Computed values

crystal, symmetry, method, in-plane (ab) hole effective mass [m₀], effective hole mass along the crystallographic c axis [m₀]
LiGeBr3, "R3c, #161", r2SCAN+rVV10, 0.74, 0.82